Calculated properties

LDA gives UHg2 (P6/mmm) a volume of the conventional unit cell (Z = 1) of 63.51 Å³ and a volume per atom of 21.17 Å³.

r2SCAN+rVV10 gives CsLaTi2O6 (Pm-3m) a volume of the conventional unit cell of 499.6 Å³, a number of formula units Z of 4 and a volume per atom of 12.49 Å³.

BEEF-vdW gives HfGa3 (#69) a volume of the conventional unit cell of 277.9 Å³ and a number of formula units Z of 4.

PBEsol gives RhCoPd2 (C2/m) a volume of the conventional unit cell of 108.0 Å³ and a number of formula units Z of 2.

PET-OMat-S (machine-learned potential) predicts that PtNiGe2 (#11) has a volume of the conventional unit cell of 122.7 Å³ and a number of formula units Z of 2.

PBEsol predicts that CuPt-type InAlP2 has a volume of the conventional unit cell (hexagonal axes) of 273.5 Å³ and a number of formula units Z of 3.

PBEsol predicts that FeB (#62) has a volume of the conventional unit cell of 61.68 Å³ and a number of formula units Z of 4.

PBE+D3(BJ) predicts that ZnHgSeTe (#160) has a volume of the conventional unit cell (hexagonal axes, 12 atoms) of 339.9 Å³ and a volume per atom of 28.32 Å³.

PBEsol predicts that SnGeO4 (Cmmm) has a volume of the conventional unit cell of 129.3 Å³, a number of formula units Z of 2 and a volume per atom of 10.78 Å³.

r2SCAN gives ScCoBC (#129) a volume of the conventional unit cell of 85.60 Å³, a number of atoms in the cell of 8 and a volume per atom of 10.70 Å³.

r2SCAN predicts that Cu2ZnSiTe2S2 (Fmm2) has a volume of the conventional unit cell of 705.0 Å³ and a number of atoms in the cell of 32.

PBE gives MgO2 (#191) a volume of the conventional unit cell of 29.91 Å³ and a number of atoms in the cell of 3.

r2SCAN+rVV10 predicts that In2ClF2 (#139) has a volume of the conventional unit cell of 181.6 Å³ and a number of atoms in the cell of 10.

r2SCAN predicts that CoCu3Al6 (#156) has a volume of the conventional unit cell (Z = 1) of 141.6 Å³.

r2SCAN predicts that Mg4Si3GeP2As6 (#1) has a volume of the conventional unit cell (16 atoms) of 367.8 Å³ and a volume per atom of 22.99 Å³.

MS2 gives CeRhAs (#62) a volume of the conventional unit cell (12 atoms) of 226.6 Å³.

PET-MAD-S 1.6 (machine-learned potential) predicts that CsRbGeBr4 (#107) has a volume of the conventional unit cell of 531.3 Å³, a number of formula units Z of 2 and a volume per atom of 37.95 Å³.

r2SCAN+rVV10 gives 2H-WS2 (#194) a volume of the conventional unit cell of 108.7 Å³ and a number of formula units Z of 2.

PET-OMat-S (machine-learned potential) gives Ti3MoGe2 (#164) a volume of the conventional unit cell of 93.09 Å³ and a number of atoms in the cell of 6.

PBEsol gives Ru2NiCuAl2 (#99) a volume of the conventional unit cell of 149.6 Å³ and a number of atoms in the cell of 12.

LDA predicts that LiHg2TlTe4 (I-42m) has a volume of the conventional unit cell of 520.4 Å³, a number of atoms in the cell of 16 and a volume per atom of 32.53 Å³.

r2SCAN+rVV10 gives SmBiPo (P4/nmm) a volume of the conventional unit cell (Z = 4) of 399.8 Å³ and a volume per atom of 33.32 Å³.

r2SCAN+rVV10 gives Cs4Pa3NpS12 (#229) a volume of the conventional unit cell (40 atoms) of 1159 Å³.

r2SCAN+rVV10 predicts that TiF4 (#2) has a volume of the conventional unit cell (Z = 2) of 128.3 Å³.

LDA gives MgHgS2 (#115) a volume of the conventional unit cell (4 atoms) of 92.57 Å³ and a volume per atom of 23.14 Å³.

PET-OMat-S (machine-learned potential) predicts that Mg5HgS6 (#156) has a volume of the conventional unit cell of 284.6 Å³, a number of formula units Z of 1 and a volume per atom of 23.71 Å³.

PET-OMat-S (machine-learned potential) gives Co2Pt2SiGe (#156) a volume of the conventional unit cell of 83.98 Å³ and a number of formula units Z of 1.

MEAM (force field) predicts that NiPt (#38) has a volume of the conventional unit cell (12 atoms) of 157.1 Å³.

PBEsol predicts that Cs2NaInBr4 (#10) has a volume of the conventional unit cell of 302.8 Å³ and a number of formula units Z of 1.

EAM (force field) gives Ni2Pd2CuAg (#2) a volume of the conventional unit cell (6 atoms) of 82.12 Å³ and a volume per atom of 13.69 Å³.

PBEsol gives Al6Ge5 (#167) a volume of the conventional unit cell (hexagonal axes, 66 atoms) of 1325 Å³.

PBEsol predicts that NiO (#166) has a volume of the conventional unit cell (hexagonal axes, 6 atoms) of 52.44 Å³.